{"compound": "In2GaF5", "space_group": "C2/c", "system": "tin atom occupying a gallium lattice site", "method": "r2SCAN+rVV10 with HSE06 band edges", "ZPL position for electron capture by a center of charge 0 [eV]": 1.59, "relaxation energy E_rel (electron capture, initial charge 0) [eV]": 1.05, "average phonon energy ⟨ħω⟩ for electron trapping at a defect of charge 0 [meV]": 34, "lower-bound estimate of the Huang–Rhys parameter S for electron trapping in charge state 0": 31.2, "classical electron capture barrier ΔEb (initial charge 0) [eV]": 0.07}
{"compound": "ScGa7N8", "space_group": "Cm", "system": "vanadium atom occupying a scandium lattice site", "method": "DFT-HSE06", "remark": "further charges may be stable", "zero-phonon transition energy for hole capture by the q = 0 defect [eV]": 2.05, "reorganization energy for hole capture by the q = 0 defect [eV]": 0.69, "average phonon energy for hole capture in charge state 0 [meV]": 81, "lower bound to the Huang-Rhys S factor for hole capture at a centre in charge state 0": 8.5, "classical nonradiative hole-trapping barrier (defect charge 0 before capture) [eV]": 0.68, "peak photon energy emitted if hole capture by the 0 charge state is radiative [eV]": 1.37}
{"compound": "polar orthorhombic zirconia", "system": "fluorine atom occupying an oxygen lattice site, site 4a at 0.13 0.43 0.36", "method": "DFT-HSE06", "remark": "further charges may be stable", "zero-phonon transition energy for hole capture by the q = 0 defect [eV]": 5.14, "reorganization energy for hole capture by the q = 0 defect [eV]": 0.97, "average phonon energy for hole capture in charge state 0 [meV]": 65, "lower bound to the Huang-Rhys S factor for hole capture at a centre in charge state 0": 14.9, "classical nonradiative hole-trapping barrier (defect charge 0 before capture) [eV]": 4.48, "peak photon energy emitted if hole capture by the 0 charge state is radiative [eV]": 4.17}
{"compound": "SiS2-type beryllium chloride", "system": "beryllium vacancy", "method": "r2SCAN+rVV10 with HSE06 band edges", "ZPL position for electron capture by a center of charge -1 [eV]": 3.44, "relaxation energy E_rel (electron capture, initial charge -1) [eV]": 1.23, "average phonon energy ⟨ħω⟩ for electron trapping at a defect of charge -1 [meV]": 41, "lower-bound estimate of the Huang–Rhys parameter S for electron trapping in charge state -1": 29.8, "classical electron capture barrier ΔEb (initial charge -1) [eV]": 0.99, "Eem (radiative e⁻ capture, initial charge -1) [eV]": 2.21}
{"compound": "cubic yttrium oxide", "system": "lithium atom occupying an yttrium lattice site, site 8a at 0 0 0", "method": "DD-RSH-CAM", "ZPL position for electron capture by a center of charge -1 [eV]": 4.40, "relaxation energy E_rel (electron capture, initial charge -1) [eV]": 1.40, "average phonon energy ⟨ħω⟩ for electron trapping at a defect of charge -1 [meV]": 50, "lower-bound estimate of the Huang–Rhys parameter S for electron trapping in charge state -1": 28.2, "classical electron capture barrier ΔEb (initial charge -1) [eV]": 1.61, "Eem (radiative e⁻ capture, initial charge -1) [eV]": 3.00}
{"compound": "Ge3TeSe2", "space_group": "P3m1", "system": "tellurium-on-germanium antisite defect, site 1b at 1/3 2/3 0.32", "method": "r2SCAN+rVV10 with HSE06 band edges", "remark": "further charges may be stable", "ZPL position for electron capture by a center of charge +2 [eV]": 0.37, "relaxation energy E_rel (electron capture, initial charge +2) [eV]": 0.23, "average phonon energy ⟨ħω⟩ for electron trapping at a defect of charge +2 [meV]": 11, "lower-bound estimate of the Huang–Rhys parameter S for electron trapping in charge state +2": 20.9, "classical electron capture barrier ΔEb (initial charge +2) [eV]": 0.02}
{"compound": "MgHgO2", "space_group": "R-3m", "system": "Hg on Mg's site", "method": "r2SCAN with HSE06 band edges", "ZPL position for electron capture by a center of charge +1 [eV]": 2.18, "relaxation energy E_rel (electron capture, initial charge +1) [eV]": 0.38, "average phonon energy ⟨ħω⟩ for electron trapping at a defect of charge +1 [meV]": 56, "lower-bound estimate of the Huang–Rhys parameter S for electron trapping in charge state +1": 6.7, "classical electron capture barrier ΔEb (initial charge +1) [eV]": 2.16, "Eem (radiative e⁻ capture, initial charge +1) [eV]": 1.80}
{"compound": "tetragonal lead titanate", "system": "oxygen vacancy, site 1b at 0.5 0.5 0.84", "method": "DFT-HSE06", "remark": "further charges may be stable", "zero-phonon transition energy for hole capture by the q = +1 defect [eV]": 2.38, "reorganization energy for hole capture by the q = +1 defect [eV]": 1.11, "average phonon energy for hole capture in charge state +1 [meV]": 85, "lower bound to the Huang-Rhys S factor for hole capture at a centre in charge state +1": 13.1, "classical nonradiative hole-trapping barrier (defect charge +1 before capture) [eV]": 0.36, "peak photon energy emitted if hole capture by the +1 charge state is radiative [eV]": 1.27}
{"compound": "rutile tin dioxide", "system": "magnesium atom occupying a tin lattice site", "method": "DFT-HSE06", "ZPL position for electron capture by a center of charge -1 [eV]": 1.57, "relaxation energy E_rel (electron capture, initial charge -1) [eV]": 1.28, "average phonon energy ⟨ħω⟩ for electron trapping at a defect of charge -1 [meV]": 50, "lower-bound estimate of the Huang–Rhys parameter S for electron trapping in charge state -1": 25.7, "classical electron capture barrier ΔEb (initial charge -1) [eV]": 0.02}
{"compound": "disilicon dinitride oxide", "space_group": "Cmc21", "system": "fluorine atom occupying a nitrogen lattice site", "method": "r2SCAN with HSE06 band edges", "ZPL position for electron capture by a center of charge +2 [eV]": 3.79, "relaxation energy E_rel (electron capture, initial charge +2) [eV]": 2.56, "average phonon energy ⟨ħω⟩ for electron trapping at a defect of charge +2 [meV]": 37, "lower-bound estimate of the Huang–Rhys parameter S for electron trapping in charge state +2": 70.0, "classical electron capture barrier ΔEb (initial charge +2) [eV]": 0.15, "Eem (radiative e⁻ capture, initial charge +2) [eV]": 1.23}
{"compound": "8H-zinc sulfide", "system": "hydrogen interstitial defect", "method": "r2SCAN with HSE06 band edges", "zero-phonon transition energy for hole capture by the q = -1 defect [eV]": 1.73, "reorganization energy for hole capture by the q = -1 defect [eV]": 0.75, "average phonon energy for hole capture in charge state -1 [meV]": 22, "lower bound to the Huang-Rhys S factor for hole capture at a centre in charge state -1": 33.9, "classical nonradiative hole-trapping barrier (defect charge -1 before capture) [eV]": 0.32, "peak photon energy emitted if hole capture by the -1 charge state is radiative [eV]": 0.98}
{"compound": "KSnO(PO4)", "space_group": "Pna21", "system": "Sb on Sn's site, site 4a at 0.25 0.75 0.8", "method": "r2SCAN with HSE06 band edges", "zero-phonon transition energy for hole capture by the q = -1 defect [eV]": 3.99, "reorganization energy for hole capture by the q = -1 defect [eV]": 1.40, "average phonon energy for hole capture in charge state -1 [meV]": 66, "lower bound to the Huang-Rhys S factor for hole capture at a centre in charge state -1": 21.2, "classical nonradiative hole-trapping barrier (defect charge -1 before capture) [eV]": 1.20, "peak photon energy emitted if hole capture by the -1 charge state is radiative [eV]": 2.59}
{"compound": "CsK2Ho(PO4)2", "space_group": "P-3m1", "system": "oxygen vacancy, site 2d at 1/3 2/3 0.92", "method": "r2SCAN with HSE06 band edges", "remark": "further charges may be stable", "ZPL position for electron capture by a center of charge +1 [eV]": 4.28}
{"compound": "neodymium iodate", "space_group": "P21/c", "system": "fluorine atom occupying an oxygen lattice site, site 4e at 0.13 0.6 0.49", "method": "r2SCAN with HSE06 band edges", "remark": "further charges may be stable", "zero-phonon transition energy for hole capture by the q = -1 defect [eV]": 2.63, "reorganization energy for hole capture by the q = -1 defect [eV]": 0.96, "average phonon energy for hole capture in charge state -1 [meV]": 50, "lower bound to the Huang-Rhys S factor for hole capture at a centre in charge state -1": 19.4, "classical nonradiative hole-trapping barrier (defect charge -1 before capture) [eV]": 0.72, "peak photon energy emitted if hole capture by the -1 charge state is radiative [eV]": 1.67}
{"compound": "RbDyS2", "space_group": "R-3m", "system": "dysprosium vacancy", "method": "r2SCAN+rVV10 with HSE06 band edges", "remark": "further charges may be stable", "ZPL position for electron capture by a center of charge -2 [eV]": 1.60, "relaxation energy E_rel (electron capture, initial charge -2) [eV]": 0.55, "average phonon energy ⟨ħω⟩ for electron trapping at a defect of charge -2 [meV]": 22, "lower-bound estimate of the Huang–Rhys parameter S for electron trapping in charge state -2": 25.5, "classical electron capture barrier ΔEb (initial charge -2) [eV]": 0.49, "Eem (radiative e⁻ capture, initial charge -2) [eV]": 1.04}
{"compound": "Ca2PtSnO6", "space_group": "P21/c", "system": "Pt on Sn's site", "method": "r2SCAN with HSE06 band edges", "zero-phonon transition energy for hole capture by the q = -1 defect [eV]": 2.37, "reorganization energy for hole capture by the q = -1 defect [eV]": 0.35, "average phonon energy for hole capture in charge state -1 [meV]": 55, "lower bound to the Huang-Rhys S factor for hole capture at a centre in charge state -1": 6.4, "classical nonradiative hole-trapping barrier (defect charge -1 before capture) [eV]": 2.87, "peak photon energy emitted if hole capture by the -1 charge state is radiative [eV]": 2.01}
{"compound": "Cu3GaAl2Se6", "space_group": "C2", "system": "silicon atom occupying a gallium lattice site", "method": "r2SCAN with HSE06 band edges", "remark": "further charges may be stable", "zero-phonon transition energy for hole capture by the q = -1 defect [eV]": 1.62, "reorganization energy for hole capture by the q = -1 defect [eV]": 0.62, "peak photon energy emitted if hole capture by the -1 charge state is radiative [eV]": 1.01, "PL band width W(300 K) for hole capture by the -1 state [eV]": 0.42}
{"compound": "barium magnesium niobate", "space_group": "P-3m1", "system": "nitrogen atom occupying an oxygen lattice site, site 3e at 0.5 0 0", "method": "r2SCAN with HSE06 band edges", "ZPL position for electron capture by a center of charge 0 [eV]": 2.50, "average phonon energy ⟨ħω⟩ for electron trapping at a defect of charge 0 [meV]": 57}
{"compound": "2H-tin disulfide", "system": "niobium atom occupying a tin lattice site", "method": "r2SCAN+rVV10 with HSE06 band edges", "zero-phonon transition energy for hole capture by the q = 0 defect [eV]": 1.23, "reorganization energy for hole capture by the q = 0 defect [eV]": 0.29, "average phonon energy for hole capture in charge state 0 [meV]": 25, "lower bound to the Huang-Rhys S factor for hole capture at a centre in charge state 0": 11.8, "classical nonradiative hole-trapping barrier (defect charge 0 before capture) [eV]": 0.76, "peak photon energy emitted if hole capture by the 0 charge state is radiative [eV]": 0.94}
{"compound": "Ba2LaTaO6", "space_group": "C2/m", "system": "nitrogen atom occupying an oxygen lattice site, site 8j at 0.04 0.27 0.31", "method": "r2SCAN with HSE06 band edges", "remark": "further charges may be stable", "ZPL position for electron capture by a center of charge 0 [eV]": 3.07, "relaxation energy E_rel (electron capture, initial charge 0) [eV]": 1.37, "average phonon energy ⟨ħω⟩ for electron trapping at a defect of charge 0 [meV]": 43, "lower-bound estimate of the Huang–Rhys parameter S for electron trapping in charge state 0": 31.5, "Eem (radiative e⁻ capture, initial charge 0) [eV]": 1.70}
{"compound": "MgCd2S3", "space_group": "Imm2", "system": "interstitial S", "method": "r2SCAN with HSE06 band edges", "ZPL position for electron capture by a center of charge +1 [eV]": 2.12, "relaxation energy E_rel (electron capture, initial charge +1) [eV]": 0.59, "average phonon energy ⟨ħω⟩ for electron trapping at a defect of charge +1 [meV]": 30, "lower-bound estimate of the Huang–Rhys parameter S for electron trapping in charge state +1": 19.7, "classical electron capture barrier ΔEb (initial charge +1) [eV]": 0.99, "Eem (radiative e⁻ capture, initial charge +1) [eV]": 1.53}
{"compound": "BaSi(PO4)2", "space_group": "C2/m", "system": "hydrogen interstitial defect", "method": "r2SCAN with HSE06 band edges", "zero-phonon transition energy for hole capture by the q = -1 defect [eV]": 4.10}
{"compound": "Bi2Si2O7", "space_group": "C2/m", "system": "oxygen self-interstitial", "method": "r2SCAN with HSE06 band edges", "ZPL position for electron capture by a center of charge -1 [eV]": 2.22, "relaxation energy E_rel (electron capture, initial charge -1) [eV]": 1.33, "average phonon energy ⟨ħω⟩ for electron trapping at a defect of charge -1 [meV]": 50, "lower-bound estimate of the Huang–Rhys parameter S for electron trapping in charge state -1": 26.5, "classical electron capture barrier ΔEb (initial charge -1) [eV]": 0.15, "Eem (radiative e⁻ capture, initial charge -1) [eV]": 0.89}
{"compound": "rubidium tetrabromoaurate", "space_group": "P21/c", "system": "gold vacancy", "method": "r2SCAN+rVV10 with HSE06 band edges", "zero-phonon transition energy for hole capture by the q = 0 defect [eV]": 1.41, "classical nonradiative hole-trapping barrier (defect charge 0 before capture) [eV]": 0.00}